Calculated properties

Within r2SCAN, Ba2Sn3Ge2 (C2/m) is found to have a stiffness coefficient c11 of 53.9 GPa, a stiffness coefficient c12 of 27.1 GPa, a stiffness coefficient c13 of 15.3 GPa, a stiffness coefficient c22 of 72.7 GPa, a stiffness coefficient c23 of 25.2 GPa and a stiffness coefficient c33 of 72.5 GPa. aluminium hydride (#58) was studied in HSE06, where its net spin moment equals 0.00 μB per atom.